DFT results

- CuPt-ordered AlGaAs2 (space group R3m, No. 160): GGA-PBE conventional cell volume (hexagonal axes, 12 atoms) 283.5 Å³, volume per atom 23.62 Å³
- Ta2N2PCl (space group Pc, No. 7): GGA-PBE conventional cell volume 174.4 Å³, number of formula units Z 2, volume per atom 14.53 Å³
- Cr3TiC2N2 (space group C2/m, No. 12): r²SCAN conventional cell volume (Z = 2) 138.0 Å³, volume per atom 8.625 Å³
- Cd5HgSTe5 (space group P3m1): Stillinger-Weber (force field) conventional cell volume 387.3 Å³, number of atoms in the cell 12